{"compound": "Hg3PbF8", "space_group": "Pm-3m, No. 221", "method": "DFT-LDA", "mean electron mass [m_e]": 6.69}
{"compound": "Cs2PtClF5", "space_group": "I4mm, No. 107", "method": "r2SCAN meta-GGA", "mean electron mass [m_e]": 1.79}
{"compound": "GaSiSe3", "space_group": "R-3", "method": "r2SCAN meta-GGA", "mean electron mass [m_e]": 0.41}
{"compound": "ordered Sn0.5Ge0.5O2", "space_group": "Cmmm, No. 65", "method": "r2SCAN meta-GGA", "mean electron mass [m_e]": 0.22}
{"compound": "AlOI", "space_group": "Pmmn", "method": "r2SCAN+D4", "mean electron mass [m_e]": 0.75}
{"compound": "Sr2ClF3", "space_group": "Pn-3m, No. 224", "method": "DFT-LDA", "mean electron mass [m_e]": 0.49}
{"compound": "NaMgAs", "space_group": "P4/nmm, No. 129", "system": "-2% (001) biaxial strain", "method": "DFT (PBEsol)", "mean electron mass [m_e]": 0.11}
{"compound": "GaAlAs2", "space_group": "I-42d", "system": "on the lattice of GaAlP2", "method": "DFT-LDA", "remark": "doubtful", "mean electron mass [m_e]": 0.30}
{"compound": "tetragonal rutile tin dioxide", "system": "+2.25% (001) biaxial strain", "method": "DFT (PBE)", "mean electron mass [m_e]": 0.16, "measured": "unstrained SnO2 (P42/mnm): electron mass 0.3 m_e (density-of-states)"}
{"compound": "ordered In0.5Al1.5O3", "space_group": "Cm, No. 8", "system": "-0.5% (001) biaxial strain", "method": "DFT (PBE)", "mean electron mass [m_e]": 0.34}
{"compound": "monoclinic hafnium oxide", "space_group": "P21/c, No. 14", "system": "-3% (010) biaxial strain", "method": "DFT (PBE)", "mean electron mass [m_e]": 1.09}
{"compound": "hexagonal Li3P", "space_group": "P63/mmc", "system": "+0.5% biaxial strain in the (11-20) plane", "method": "WC", "mean electron mass [m_e]": 0.29}
{"compound": "ordered Mg0.5Zn0.5O", "space_group": "P-6m2, No. 187", "system": "-3% (0001) biaxial strain", "method": "optB88-vdW", "mean electron mass [m_e]": 0.25}
{"compound": "MgHfCr4Ga2", "space_group": "P4/mmm", "method": "r2SCAN+rVV10", "mean electron mass [m_e]": 1.16}
{"compound": "Pb2SnTiO6", "space_group": "Pmm2", "system": "+2.25% shear strain between [100] and [010]", "method": "DFT (PBE)", "mean electron mass [m_e]": 0.82}
{"compound": "cesium strontium bromide (CsSrBr3)", "space_group": "P1, No. 1", "system": "pressurized to 1 GPa", "method": "DFT (PBE)", "mean electron mass [m_e]": 0.36}
{"compound": "ordered Sc0.5Al0.5N", "space_group": "C2/m, No. 12", "method": "DFT-LDA", "mean electron mass [m_e]": 0.52}
{"compound": "Nowotny–Juza lithium zinc phosphide", "method": "r2SCAN meta-GGA", "mean electron mass [m_e]": 0.33}
{"compound": "cubic boron phosphide", "system": "+2.4% (001) biaxial strain", "method": "GFN1-xTB (tight binding)", "mean electron mass [m_e]": 0.55, "measured": "unstrained BP (zincblende, F-43m): electron mass 0.67 m_e (300 K)"}
{"compound": "YAlN2", "space_group": "P3m1, No. 156", "system": "-1.5% (0001) biaxial strain", "method": "DFT (PBEsol)", "mean electron mass [m_e]": 0.26}
{"compound": "ordered Cs0.25Rb0.75F", "space_group": "Pm-3m, No. 221", "method": "DFT (PBEsol)", "mean electron mass [m_e]": 0.45}
{"compound": "BaGaSbO", "space_group": "Cmcm", "method": "r2SCAN meta-GGA", "mean electron mass [m_e]": 0.15}
{"compound": "GaAl2N3", "space_group": "I4/mmm", "system": "-1.5% biaxial strain in the (100) plane", "method": "DFT (PBEsol)", "mean electron mass [m_e]": 0.46}
{"compound": "Y2AsPO8", "space_group": "I-4m2, No. 119", "method": "rSCAN", "mean electron mass [m_e]": 0.65}
{"compound": "Tl3AsSe2S", "space_group": "Cm, No. 8", "method": "DFT (PBE)", "mean electron mass [m_e]": 0.49}
{"compound": "Li2NbS3", "space_group": "P-1, No. 2", "method": "r2SCAN meta-GGA", "mean electron mass [m_e]": 1.11}
{"compound": "ordered MoS0.5Se1.5", "system": "atomically thin sheet, isotropic in-plane strain of +1.6%", "method": "LDA (VWN)", "mean electron mass [m_e]": 0.45}
{"compound": "orthorhombic antiperovskite Ca3AsN", "system": "carriers: both", "method": "HSE06 with spin-orbit coupling where it matters", "mean electron mass [m_e]": 0.43}
{"compound": "zinc-blende beryllium telluride", "system": "+1% uniaxial strain parallel to [111]", "method": "DFT (PBEsol)", "mean electron mass [m_e]": 0.34}
{"compound": "cubic gallium arsenide", "system": "-4.5% (111) biaxial strain", "method": "DFT (PBEsol)", "mean electron mass [m_e]": 0.04, "measured": "unstrained GaAs (zinc blende, F-43m): electron mass 0.067 m_e (0 K)"}
{"compound": "ordered Ga0.75Al0.25P", "space_group": "R3m, No. 160", "method": "DFT (PBE)", "mean electron mass [m_e]": 0.42}
{"compound": "ordered Mg0.25Zn0.75Se", "space_group": "P-43m, No. 215", "method": "DFT (PBEsol)", "mean electron mass [m_e]": 0.11}